First-principles data

## monoclinic LuNiO$_3$ (P2$_1$/c)
r²SCAN+U results
average frequency weighted by the Lu partial VDOS: 129 cm-1
average frequency weighted by the Ni partial VDOS: 303 cm-1
average frequency weighted by the O partial VDOS: 434 cm-1

## trigonal Sc$_2$SeO$_6$ (P321)
DFT-r2SCAN results
average frequency weighted by the Sc partial VDOS: 277 cm-1
average frequency weighted by the Se partial VDOS: 328 cm-1
average frequency weighted by the O partial VDOS: 470 cm-1